CuBiO2 in P21/m by PBEsol+U+D3 → average electron effective mass 0.42 m_e